{"formula": "tetragonal Sn₃Zn₄CdSr₂", "sg": "P4̄m2, #115", "xc": "DFT (r2SCAN)", "reflectance (450 nm) [%]": 55, "reflectance (550 nm) [%]": 56, "reflectance (633 nm) [%]": 54, "reflectance (650 nm) [%]": 53}
{"formula": "EuAg4In8", "sg": "I4/mmm", "xc": "DFT (r2SCAN)", "reflectance (450 nm) [%]": 75, "reflectance (550 nm) [%]": 75, "reflectance (633 nm) [%]": 76, "reflectance (650 nm) [%]": 77}
{"formula": "orthorhombic Cu₂BSe₃", "sg": "Cmc2₁, #36", "xc": "DFT (r2SCAN)", "reflectance (450 nm) [%]": 21, "reflectance (550 nm) [%]": 15, "reflectance (633 nm) [%]": 8, "reflectance (650 nm) [%]": 7}
{"formula": "trigonal In₆PdSr₂", "sg": "P3̄m1, #164", "xc": "DFT (r2SCAN)", "reflectance (450 nm) [%]": 54, "reflectance (550 nm) [%]": 61, "reflectance (633 nm) [%]": 71, "reflectance (650 nm) [%]": 72}
{"formula": "Mn3NiAl4", "sg": "P4/mmm", "xc": "DFT (r2SCAN)", "reflectance (450 nm) [%]": 46, "reflectance (550 nm) [%]": 49, "reflectance (633 nm) [%]": 53, "reflectance (650 nm) [%]": 54}
{"formula": "tetragonal ordered BaGa₃.₅Al₀.₅", "sg": "P4̄m2, #115", "xc": "DFT (r2SCAN)", "reflectance (450 nm) [%]": 64, "reflectance (550 nm) [%]": 58, "reflectance (633 nm) [%]": 58, "reflectance (650 nm) [%]": 57}
{"formula": "tetragonal AuIrNb₂", "sg": "P4/mmm, #123", "xc": "DFT (r2SCAN)", "reflectance (450 nm) [%]": 56, "reflectance (550 nm) [%]": 57, "reflectance (633 nm) [%]": 59, "reflectance (650 nm) [%]": 60}
{"formula": "trigonal AlZn₂Pd₃", "sg": "P3̄m1, #164", "xc": "DFT (r2SCAN)", "reflectance (450 nm) [%]": 38, "reflectance (550 nm) [%]": 56, "reflectance (633 nm) [%]": 76, "reflectance (650 nm) [%]": 79}